DFT results

Within r2SCAN with HSE06 band edges, tin incorporated on the indium sublattice in Ba3In2O6 (No. 139) is found to have a donor level (+1/0) above Ev of 2.09 eV and a donor level (+1/0) below Ec of 0.01 eV.
Within r2SCAN with HSE06 band edges, interstitial O in Al4B6O15 (R3) is found to have a donor level (+1/0) above Ev of 0.42 eV, a donor level (+1/0) below Ec of 7.34 eV, an acceptor level (0/-1) above Ev of 2.56 eV, an acceptor level (0/-1) below Ec of 5.20 eV, a double acceptor level (-1/-2) above Ev of 3.53 eV and a double acceptor level (-1/-2) below Ec of 4.23 eV.
An interstitial hydrogen atom in Sr6CaHf(BO3)6 (No. 148) was studied in hybrid DFT (HSE06), where its transition level (+1/-1) above Ev equals 3.78 eV and its transition level (+1/-1) below Ec equals 2.68 eV.
Silicon incorporated on the phosphorus sublattice in SrAgP (No. 194) was studied in hybrid DFT (HSE06), where its acceptor level (0/-1) above Ev equals 0.00 eV and its acceptor level (0/-1) below Ec equals 0.89 eV.
An oxygen self-interstitial in kyanite (Al2SiO5) was studied in hybrid DFT (HSE06), where its double donor level (+2/+1) above Ev equals 0.44 eV, its double donor level (+2/+1) below Ec equals 7.27 eV, its donor level (+1/0) above Ev equals 1.14 eV, its donor level (+1/0) below Ec equals 6.58 eV, its transition level (0/-2) above Ev equals 3.85 eV and its transition level (0/-2) below Ec equals 3.87 eV.
Within PBE0, a defect pair of tantalum incorporated on the hafnium sublattice and lanthanum incorporated on the hafnium sublattice in monoclinic HfO2 (No. 14) (remark: the host may rearrange around La_Hf–Ta_Hf(+2)) is found to have a double donor level (+2/+1) above Ev of 0.61 eV.
Ga on P's site in Ca3Ga2P4 (C2/c) (site 8f at 0.11 0.33 0.48) was studied in DD-RSH-CAM, where its double donor level (+2/+1) above Ev equals 0.19 eV, its double donor level (+2/+1) below Ec equals 1.65 eV, its donor level (+1/0) above Ev equals 0.36 eV, its donor level (+1/0) below Ec equals 1.48 eV, its acceptor level (0/-1) above Ev equals 0.64 eV and its acceptor level (0/-1) below Ec equals 1.20 eV.
Within hybrid DFT (HSE06), a vacant boron site in beta-SnB4O7 (4b (0.25, 0.82, 0.91)) is found to have a triple acceptor level (-2/-3) above Ev of 1.26 eV and a triple acceptor level (-2/-3) below Ec of 3.53 eV.
Within hybrid DFT (HSE06), carbon incorporated on the oxygen sublattice in triclinic La2W2O9 (Wyckoff position 2i (0.49, 0.15, 0.72)) (remark: further charges may be stable) is found to have a transition level (+4/+2) above Ev of 2.77 eV, a transition level (+4/+2) below Ec of 1.72 eV, a transition level (+2/0) above Ev of 3.16 eV, a transition level (+2/0) below Ec of 1.33 eV, a transition level (0/-2) above Ev of 3.43 eV and a transition level (0/-2) below Ec of 1.06 eV.
Within DD-RSH-CAM, K on Ba's site in Ba3Sr4O7 (Immm) (site 4i at 0 0 0.15) (remark: further charges may be stable) is found to have a donor level (+1/0) above Ev of 1.12 eV, a donor level (+1/0) below Ec of 4.19 eV, an acceptor level (0/-1) above Ev of 1.44 eV and an acceptor level (0/-1) below Ec of 3.87 eV.
Interstitial As in InGa2As3 (Cc) was studied in r2SCAN+rVV10 with HSE06 band edges, where its donor level (+1/0) above Ev equals 0.66 eV and its donor level (+1/0) below Ec equals 0.34 eV.
Within DFT (r2SCAN), Hf on Zr's site next to N on O's site in monoclinic ZrO2 (P21/c) (remark: Hf_Zr–N_O(+5) may not be converged) is found to have a transition level (+5/+4) above Ev of 0.20 eV.
Within hybrid DFT (HSE06), sulfur incorporated on the phosphorus sublattice in LaSiP3 (No. 14) (4e site (0.32, 0.71, 0.74)) is found to have a donor level (+1/0) above Ev of 1.25 eV and a donor level (+1/0) below Ec of 0.02 eV.
Within hybrid DFT (HSE06), interstitial H in Sn3O4 (P21/c) is found to have a transition level (+1/-1) above Ev of 2.14 eV and a transition level (+1/-1) below Ec of 0.37 eV.
Within hybrid DFT (HSE06), carbon incorporated on the oxygen sublattice in Cu2WO4 (No. 2) (Wyckoff position 2i (0.13, 0.66, 0.6)) is found to have a donor level (+1/0) above Ev of 0.34 eV, a donor level (+1/0) below Ec of 2.00 eV, an acceptor level (0/-1) above Ev of 0.56 eV, an acceptor level (0/-1) below Ec of 1.78 eV, a double acceptor level (-1/-2) above Ev of 1.67 eV and a double acceptor level (-1/-2) below Ec of 0.66 eV.
Within PBE0, a defect pair of an oxygen self-interstitial and silicon incorporated on the lanthanum sublattice in hexagonal La2O3 (remark: the host may rearrange around Si_La–O_i(-3)) is found to have a transition level (-1/-3) above Ev of 5.29 eV.
Within r2SCAN+rVV10 with HSE06 band edges, selenium on the indium site in BiInSe3 (No. 160) is found to have a transition level (+1/-1) above Ev of 0.59 eV and a transition level (+1/-1) below Ec of 0.63 eV.
Within hybrid DFT (HSE06), nitrogen incorporated on the oxygen sublattice in AlVO4 (No. 2) (Wyckoff position 2i (0.16, 0.37, 0.67)) is found to have an acceptor level (0/-1) above Ev of 2.30 eV and an acceptor level (0/-1) below Ec of 2.42 eV.
Within r2SCAN+rVV10 with HSE06 band edges, dysprosium incorporated on the cadmium sublattice in ordered Mg0.5Cd0.5Te (No. 122) (remark: 4f levels left out) is found to have a transition level (+1/-1) above Ev of 2.25 eV and a transition level (+1/-1) below Ec of 0.20 eV.
Within r2SCAN with HSE06 band edges, selenium on the boron site in CuBSeS (No. 9) is found to have a double acceptor level (-1/-2) above Ev of 1.92 eV and a double acceptor level (-1/-2) below Ec of 0.46 eV.
Chromium incorporated on the indium sublattice in ordered InAs0.5P0.5 (No. 115) was studied in r2SCAN+rVV10 with HSE06 band edges, where its donor level (+1/0) above Ev equals 0.23 eV and its donor level (+1/0) below Ec equals 0.66 eV.
Within hybrid DFT (HSE06), chlorine incorporated on the oxygen sublattice in Li2O2 (No. 189) (2e site (0, 0, 0.31)) is found to have a donor level (+1/0) above Ev of 1.27 eV, a donor level (+1/0) below Ec of 2.96 eV, an acceptor level (0/-1) above Ev of 2.14 eV and an acceptor level (0/-1) below Ec of 2.09 eV.
Sn on In's site in CaInF5 (C2/c) was studied in r2SCAN with HSE06 band edges, where its transition level (+1/-1) above Ev equals 5.63 eV and its transition level (+1/-1) below Ec equals 1.74 eV.
Germanium on the zirconium site in K2ZrGe2O7 (No. 15) was studied in hybrid DFT (HSE06), where its donor level (+1/0) above Ev equals 0.95 eV and its donor level (+1/0) below Ec equals 4.99 eV.